Simulation summary

tetragonal CoCu<sub>2</sub>Sr<sub>2</sub>O<sub>2</sub>Se<sub>2</sub> in I4/mmm, No. 139 | r2SCAN meta-GGA | elastic constant (C11): 173 GPa | elastic constant (C12): 68.5 GPa | elastic constant (C13): 54.7 GPa | elastic constant (C33): 95.1 GPa | elastic constant (C44): 29.6 GPa | elastic constant (C66): 51.8 GPa
monoclinic NaFe<sub>3</sub>S<sub>2</sub>O<sub>14</sub>H<sub>6</sub> in C2, No. 5 | r2SCAN+U | elastic constant (C46): 4.1 GPa
Sc16O15 in R-3m | r2SCAN meta-GGA | elastic constant (C11): 308 GPa | elastic constant (C12): 106 GPa | elastic constant (C13): 129 GPa | elastic constant (C33): 291 GPa | elastic constant (C44): 112 GPa | elastic constant (C14): 19.8 GPa
triclinic C<sub>8</sub>H<sub>15</sub>NO<sub>2</sub> in P-1, No. 2 | r2SCAN+rVV10 | elastic constant (C45): 1.5 GPa | elastic constant (C46): -1.0 GPa | elastic constant (C56): 1.5 GPa
BaInF5 in P2_1/c, #14 | r2SCAN meta-GGA | elastic constant (C46): -0.9 GPa
orthorhombic TiZrMg in Cmcm, No. 63 | r2SCAN meta-GGA | elastic constant (C44): 50.3 GPa | elastic constant (C55): 67.3 GPa | elastic constant (C66): 52.1 GPa
Sr2Rh5Zn5 in Pmmm | r2SCAN meta-GGA | elastic constant (C44): 42.3 GPa | elastic constant (C55): 44.3 GPa | elastic constant (C66): 63.4 GPa
Ba2MgGa2P4 in C2/m | r2SCAN meta-GGA | elastic constant (C44): 24.7 GPa | elastic constant (C55): 30.3 GPa | elastic constant (C66): 27.2 GPa | elastic constant (C15): -1.5 GPa | elastic constant (C25): 1.5 GPa | elastic constant (C35): 5.0 GPa
tetragonal Y<sub>2</sub>BaF<sub>8</sub> in P4/mmm, No. 123 | r2SCAN meta-GGA | elastic constant (C11): 145 GPa | elastic constant (C12): 49.5 GPa | elastic constant (C13): 32.9 GPa | elastic constant (C33): 112 GPa | elastic constant (C44): 27.4 GPa | elastic constant (C66): 40.5 GPa
tetragonal CoKO<sub>2</sub> in P4/nmm, No. 129 | r2SCAN+U | elastic constant (C11): 116 GPa | elastic constant (C12): 113 GPa | elastic constant (C13): 40.1 GPa | elastic constant (C33): 95.4 GPa | elastic constant (C44): 22.4 GPa | elastic constant (C66): 80.1 GPa
tetragonal Pd<sub>5</sub>CaSi in P4/mmm, No. 123 | r2SCAN meta-GGA | elastic constant (C11): 186 GPa | elastic constant (C12): 128 GPa | elastic constant (C13): 94.6 GPa | elastic constant (C33): 188 GPa | elastic constant (C44): 43.4 GPa | elastic constant (C66): 83.8 GPa
monoclinic Ti<sub>4</sub>FeTe<sub>8</sub> in C2/m, No. 12 | r2SCAN+rVV10 | elastic constant (C44): 34.8 GPa | elastic constant (C55): 34.8 GPa | elastic constant (C66): 35.8 GPa | elastic constant (C15): -0.2 GPa | elastic constant (C25): -8.7 GPa | elastic constant (C35): 6.9 GPa